With r²SCAN, we obtain for monoclinic Y2Sc [C2/m] an elastic constant (C46) of -0.4 GPa.
Calculations on CaLaNiCu [Amm2] with r²SCAN yield a field gradient Vzz (Cu) of -3.45 ×10²¹ V/m², a field gradient's asymmetry (Cu) of 0.85, a quadrupole coupling size (Cu) of 18.4 MHz and a highest NQR line (Cu) of 10.2 MHz.